Calculated properties

- MgPdC (P3̄, No. 147): r2SCAN ΔHf -0.42 eV atom⁻¹
- C₆H₁₁NO₂ (P1̄, No. 2): r²SCAN+rVV10 C 2p electron count per atom (filled states) 2.7, normalized first moment of the occupied C 2p projected density of states about the VBM -4.24 eV, H 1s electron count per atom (filled states) 0.6, normalized first moment of the occupied H 1s projected density of states about the VBM -5.01 eV, O 2p electron count per atom (filled states) 4.7, normalized first moment of the occupied O 2p projected density of states about the VBM -2.35 eV
- Cu4TeS3 (Pmn21): r²SCAN+rVV10 cell volume per atom 18.6 Å^3/atom
- As₂Se₂S (C2/m, No. 12), F substitutional on Se, Wyckoff 4i, at 0.48 0 0.72 in direct coordinates: r²SCAN+rVV10 with HSE06 band edges trap level Et − Ev (+/-) 0.61 eV, trap depth Ec − Et (+/-) 0.50 eV
- ScNiAs (F4̄3m, No. 216), in the ScPdAs lattice: LDA minimum optical phonon frequency ω_min at the Γ point (imaginary modes negative) 158.3 1/cm
- Ta2VMn (P4/mmm): LDA (remark: doubtful: it includes the strain energy of another functional's geometry) ΔHf -0.11 eV atom⁻¹
- Ba₄Mn₂O₇ (Cmce, No. 64): r²SCAN+U K0 95 GPa
- FeSi-type RuGe, +1% uniaxial deformation along [111]: PET-OMat-S (machine-learned potential) minimum optical phonon frequency ω_min at the Γ point (imaginary modes negative) 105.2 1/cm
- DyRu₄B₄ (I4₁/acd, No. 142): r2SCAN absorption cross section per unit volume of a small sphere in water from 400 to 700 nm 11 μm²/μm³, absorption cross section per unit volume of a small sphere in water from 700 to 1350 nm 3.4 μm²/μm³
- BaLaAuTe₃ (P2₁/m, No. 11): r²SCAN+rVV10 m*h,b 0.26 m₀, hole effective mass at 13° from the normal to the bc plane 2.6 m₀, hole effective mass mh* at 13° from [001] 11 m₀
- BaSeO4 (Pnma), holes: r²SCAN with spin–orbit coupling (remark: The holes are so heavy that they may hop rather than move in bands, which the calculation assumes) (PF/τ)_max (300 K) 10 ×10¹⁰ W/(m K² s), (PF/τ)_max (600 K) 13 ×10¹⁰ W/(m K² s), (PF/τ)_max (900 K) 13 ×10¹⁰ W/(m K² s)
- PuSe (Pm-3m): vdW-DF2 C12 34.72 GPa, C44 20.51 GPa, maximum site-projected spin moment 5.673 Bohr magnetons, VRH Poisson's ratio 0.309, vL (polycrystal) 2.981 km s⁻¹, shear sound speed (polycrystalline) 1.568 km s⁻¹
- Sr₂LaFeO₆ (Fm3̄m, No. 225): r2SCAN (remark: not the ground state) effective mass of electrons 1.15 m₀
- FrGdS₄ (P4/nbm, No. 125): r²SCAN+rVV10 cell volume per atom 26.2 Å^3/atom
- C₈H₂₀Br₄N₂Pb (P2₁/c, No. 14): r²SCAN shifted to the HSE06 gap with spin–orbit coupling computed absorption onset relative to the band gap 0.00 eV, direct absorption edge (α = 10 μm⁻¹) 3.53 eV, 589 nm absorption coefficient due to k-conserving transitions 0.00 per μm, ideal solar conversion efficiency of a 0.5 micron thick PV cell without phonon-assisted absorption 15.2 %
- Cd₆SeS₃Te₂ (C2, No. 5): BEEF-vdW cell volume per atom 30.6 Å^3/atom
- Ba₄Se₃S (R3̄m, No. 166): r²SCAN+rVV10 constant-volume specific heat (Cv, 298 K) 0.238 J/g·K
- BaAgScS₃ (P2₁/m, No. 11), 300 K: r2SCAN κph ∥ a 1.0 W/m·K, b-axis lattice thermal conductivity 1.8 W/m·K, κ_lat (c axis) 1.2 W/m·K
- Cs₂HgI₂F₂ (I4/mmm, No. 139): r²SCAN+rVV10 B/G 2.81, speed of sound (longitudinal) 2.29 km s⁻¹, transverse sound velocity 1.12 km s⁻¹, average acoustic velocity 1.26 km s⁻¹, TD 119 K, lower limit of lattice thermal conductivity 0.25 W/m·K
- C₈H₁₄O₂N₂ (P1̄, No. 2): r²SCAN+rVV10 average atomic basin volume of carbon from Bader analysis 7.5 Å3, average atomic basin volume of hydrogen from Bader analysis 6.0 Å3, average atomic basin volume of oxygen from Bader analysis 17.9 Å3, average atomic basin volume of nitrogen from Bader analysis 13.2 Å3
- CuAuAgIn (Pmm2, No. 25): r2SCAN reflectance (589 nm) 74.97 %, extinction coefficient k at 589 nm 3.349, optical constant n at 193 nm 1.109, extinction coefficient k at 193 nm 1.504
- Nb₂P₄O₁₅ (P2₁, No. 4), positive charge carriers (holes): r²SCAN with spin–orbit coupling (remark: The holes are so heavy that they may hop rather than move in bands, which the calculation assumes) 900 K Seebeck coefficient when doped to 1e+18 carriers per cubic centimeter 847 uV/K, 900 K Seebeck coefficient when doped to 1e+19 carriers per cubic centimeter 649 uV/K, 900 K Seebeck coefficient when doped to 1e+20 carriers per cubic centimeter 451 uV/K, 900 K Seebeck coefficient when doped to 1e+21 carriers per cubic centimeter 255 uV/K
- LiRhSi₂O₆ (R3, No. 146): SOGGA effective mass of electrons 2.19 m₀
- SrMg₃TiN₄ (I4₁/a, No. 88), Nb substitutional on Ti: r²SCAN with HSE06 band edges no-phonon line energy for hole trapping by the defect in charge state 0 2.89 eV, relaxation energy E_rel (hole capture, initial charge 0) 0.78 eV, mean phonon energy Eph for capture of a hole by the 0 charge state 71 meV, lower bound on the HR factor for hole capture at charge 0 11.0, luminescence peak if a centre of charge 0 captures a hole radiatively 2.11 eV